Calculated properties

Formula, Space group, Functional, Result
CaAs2O6, "P-31m, #162", DFT-r2SCAN, electron density of states mass 0.49 m_e; effective density of conduction states at 300 K 8.6e+18 per cm³; distance to the next conduction band 1.64 eV; hole mass 5.9 m_e; hole density of states mass 18 m_e; effective density of valence states at 300 K 1.9e+21 per cm³
manganese thiochromite (MnCr2S4), "C2/m, #12", DFT-r2SCAN, highest phonon frequency 381 cm-1; highest longitudinal phonon frequency at gamma 377 cm-1; mean phonon frequency 236 cm-1; Debye temperature of the mean phonon frequency 453 K; widest phonon gap 6 cm-1; zero point energy 43.9 meV/atom